Computed values

Pm-3m MgAg(100) on R-3c Ga2O3(01-12) / r2SCAN+rVV10 (remark: this method failed a lab check: work of separation) / separation work: 1.83 J m⁻²
cubic TiC(100)/orthorhombic Sb2S3(100) interface / r2SCAN+rVV10 (remark: this method failed a lab check: work of separation) / separation work: 0.549 J m⁻²
orthorhombic V6Si5(010)/orthorhombic Ca2Ge(001) interface / r2SCAN+rVV10 (remark: this method failed a lab check: work of separation) / separation work: 2.13 J m⁻²
fcc Ag(100)/tetragonal SnF4(001) interface / r2SCAN+rVV10 (remark: this method failed a lab check: work of separation) / separation work: 0.557 J m⁻²
CsCl-type NdZn(100)/β-ThCl4(001) interface / r2SCAN+rVV10 (remark: this method failed a lab check: work of separation) / separation work: 0.82 J m⁻²
Fm-3m HoS(100) on Cmc21 SrBi2Ta2O9(100) / r2SCAN+rVV10 (remark: this method failed a lab check: work of separation) / separation work: 2.71 J m⁻²
orthorhombic SrZrO3(001)/cubic BaSnO3(110) interface, fit 2 / r2SCAN+rVV10 / separation work: 3.19 J m⁻² / shortest interfacial contact distance: 2.06 angstrom / interface dipole Δ: -0.408 eV
tetragonal TiAl(101)/hexagonal V2AlC(0001) interface / r2SCAN+rVV10 / separation work: 5.16 J m⁻² / shortest interfacial contact distance: 2.72 angstrom / work function difference (TiAl minus V2AlC): -0.49 eV
Li2SiO3(100)–In(101) interface / r2SCAN+rVV10 (remark: this method failed a lab check: a work of adhesion's change between two substrates) / ideal work of separation (W_sep): 0.35 J m⁻² / W_ad (capped at 2γ_metal): 0.35 J m⁻² / wetting angle: 109 degrees
bcc Cr(110)/orthorhombic CuTe(001) interface / r2SCAN+rVV10 / separation work: 1.79 J m⁻² / shortest interfacial contact distance: 2.64 angstrom / work function difference (Cr minus CuTe): 0.16 eV
orthorhombic BaNb2O6(010)/orthorhombic FeP2(010) interface / r2SCAN+rVV10 / separation work: 0.838 J m⁻² / shortest interfacial contact distance: 1.58 angstrom / interface dipole Δ: -1.36 eV
cubic BaSnO3(100)/cubic LaP(100) interface / r2SCAN+rVV10 / separation work: 2.92 J m⁻² / shortest interfacial contact distance: 2.48 angstrom / interface dipole Δ: 0.14 eV